Computed values

According to r2SCAN, strontium calcium tungsten oxide (Sr2CaWO6) (Imm2, No. 44) has a cell volume V (20 atoms) of 283.0 Å³. At the MACE-MPA-0 (machine-learned potential) level, CeRh2P2 (P4/nmm) shows a unit cell volume of 165.2 Å³, a number of atoms in the cell of 10 and a volume per atom of 16.52 Å³. According to PET-OMAD-S (machine-learned potential), Ca2Ir2In (Immm) has a unit cell volume of 215.8 Å³ and a number of atoms in the cell of 10. According to r2SCAN, LiSbP2O7 (C2, No. 5) has a conventional cell volume of 260.3 Å³, a number of formula units Z of 2 and a volume per atom of 11.83 Å³. At the r2SCAN+rVV10 level, Rb2BrCl5 (Pmn21) shows a unit cell volume of 472.8 Å³ and a number of formula units Z of 2. According to MACE-MPA-0 (machine-learned potential), hafnium tungsten vanadium oxide (HfW2VO8) (P2/m, No. 10) has a cell volume (Z = 1) of 145.7 Å³. At the r2SCAN level, trirutile CuTa2O6 shows a cell volume V of 204.7 Å³ and a number of formula units Z of 2. At the PBE level, platinum lead silicide (Pt4Pb3Si3) (P-6m2, No. 187) shows a unit cell volume of 224.7 Å³ and a number of formula units Z of 1. At the r2SCAN+U level, MnTaO3F (P41) shows a cell volume V of 291.8 Å³ and a number of formula units Z of 4. According to HISS, copper aluminum fluoride (CuAlF6) (R-3, No. 148) has a cell volume V (hexagonal axes) of 263.6 Å³ and a number of formula units Z of 3. At the SevenNet-0 (machine-learned potential) level, FeCo2CSn (P4/mmm) shows a cell volume (5 atoms) of 57.61 Å³ and a volume per atom of 11.52 Å³. According to TM, MgHfF6 (Fm-3m) has a volume of the unit cell of 497.4 Å³ and a number of formula units Z of 4. According to EAM (force field), Ni4Ag5 intermetallic (I4/mmm, No. 139) has a cell volume (18 atoms) of 267.5 Å³. At the vdW-DF3-opt1 level, Ti2Rh6B (Fm-3m) shows a unit cell volume (36 atoms) of 478.6 Å³. At the PET-OMat-S (machine-learned potential) level, lanthanum cobalt oxide (La2CoO4) (I4/mmm, No. 139) shows a volume of the conventional unit cell of 191.5 Å³ and a number of atoms in the cell of 14. According to r2SCAN, niobium silicide (Nb4Si) (P4/nbm, No. 125) has a unit cell volume (70 atoms) of 1200 Å³. At the r2SCAN level, cesium mercury zirconium sulfide (Cs2Hg3Zr2S8) (P-1, No. 2) shows a unit cell volume (15 atoms) of 454.4 Å³. At the HSE06 level, Gd5ScTeO12 (P1) shows a unit cell volume of 261.7 Å³ and a number of formula units Z of 1. At the r2SCAN+rVV10 level, thallium bismuth sulfide (TlBiS2) (R-3m, No. 166) shows a volume of the conventional unit cell (hexagonal axes) of 321.0 Å³, a number of atoms in the cell of 12 and a volume per atom of 26.75 Å³. According to HSE06, cesium gold copper selenide (Cs2AuCuSe2) (C2/m, No. 12) has a cell volume V of 473.8 Å³ and a number of atoms in the cell of 12. At the r2SCAN level, CaPd2Zn9 (I41/amd) shows a unit cell volume (Z = 4) of 758.4 Å³. According to r2SCAN-L, Sc6CuAuAl4 intermetallic (I4/mmm, No. 139) has a volume of the conventional unit cell (Z = 2) of 451.6 Å³. According to r2SCAN, Ti8AgAuAl6 intermetallic (I4/mmm, No. 139) has a unit cell volume of 517.8 Å³ and a number of atoms in the cell of 32. At the SevenNet-0 (machine-learned potential) level, Ce2SbO2 (I4/mmm, No. 139) shows a conventional cell volume of 204.1 Å³, a number of atoms in the cell of 10 and a volume per atom of 20.41 Å³.